Computed values

r2SCAN predicts that CdNpVO6 (No. 15) has a nearest-neighbour bond length d(V–O) of 1.71 Å, a nearest-neighbour bond length d(Np–O) of 1.85 Å and a nearest-neighbour bond length d(Cd–O) of 2.20 Å.
r2SCAN gives LiNb(PO4)2 (No. 12) a magnitude of the Nb quadrupole coupling constant of 25.0 MHz, a highest Nb NQR frequency of 4.09 MHz, a phosphorus electric field gradient (V_zz) of -4.61 ×10²¹ V/m² and a (V_xx − V_yy)/V_zz at the P site of 0.27.
r2SCAN predicts that NaGaO2 (No. 166) (at 300 K) has a phonon thermal conductivity along the a axis of 15 W/(m K), a κ_L,b of 15 W/(m K) and a c-axis phonon thermal conductivity k_ph of 7.6 W/(m K).
r2SCAN+SOC predicts that Sc4Co3Pd (No. 123) has a magnetocrystalline anisotropy constant of -0.062 MJ/m³, a magnetocrystalline anisotropy (MCA) of -0.017 meV per magnetic atom and a spin magnetization of 0.12 T.
r2SCAN predicts that GeAs2O4 (No. 14) has a calculated smallest direct gap of 3.53 eV.
r2SCAN+rVV10 gives SrMgSnCl6 (P42nm) an E_hull of 78 meV/atom, an E_coh of 3.73 eV atom⁻¹, a calculated density of 2.89 g/cc and a SOC-corrected formation energy of -2.046 eV atom⁻¹.
MVS predicts that BaAgAsS4 (No. 82) has a calculated minimum direct band gap of 2.439 eV.
HSE06 predicts that sulvanite Cu3VS4(111) (No. 215) (terminated by 3 Cu over S, from the bulk band edges) has a surface ionization potential of 6.8 eV.
PET-MAD-S 1.6 (machine-learned potential) gives PtPd2In3 (No. 123) a minimum optical phonon frequency ω_min at the Γ point (imaginary modes negative) of 57.43 1/cm.
r2SCAN+U predicts that Rb3PuBr6 (No. 14) has a Rb 4p orbital occupancy per atom of 6.0, a mean energy of the filled rubidium 4p states measured from the valence band edge of -10.07 eV, a Pu 6d orbital occupancy per atom of 1.9, a Pu 5f orbital occupancy per atom of 5.2, a mean energy of the filled plutonium 5f states measured from the valence band edge of -0.56 eV and a Br 4p orbital occupancy per atom of 5.5.
r2SCAN+rVV10 predicts that Ba4SnSb4 (No. 137) (at 300 K) has a median mean free path of heat-carrying phonons of 25 nm, a median speed of heat-carrying phonons of 1.5 km/s and a median lifetime of heat-carrying phonons of 15 ps.
r2SCAN predicts that NiCuAl2 (No. 44) has a formation energy per atom of -0.3 eV atom⁻¹.
HSE06 gives CsBSe3 (No. 9) a calculated smallest direct gap of 2.77 eV and a calculated energy gap including spin-orbit interaction of 2.61 eV.
r2SCAN with HSE06 band edges predicts that an oxygen vacancy defect in BaTiO3 (No. 38) (site 4e at 0.5 0.24 0.27) (remark: further charges may be stable; By its imaginary polar vibration the perfect crystal would distort at 0 K, and these numbers are for the undistorted form) has a no. of unpaired electrons for defect charge +2 of 0.00 and a no. of unpaired electrons for defect charge +1 of 1.
r2SCAN gives Ca3RuO6 (No. 148) a calcium electric field gradient (V_zz) of -1.91 ×10²¹ V/m², a (V_xx − V_yy)/V_zz at the Ca site of 0.15, a magnitude of the Ca quadrupole coupling constant of 1.89 MHz and a highest Ca NQR frequency of 0.403 MHz.
HSE06 predicts that a tin substitutional on indium in Cu2InAlTe4 (No. 121) has an ε(+/0) − E_v of 0.65 eV, an E_c − ε(+/0) of 0.54 eV, an ε(0/-) − E_v of 0.97 eV and an E_c − ε(0/-) of 0.23 eV.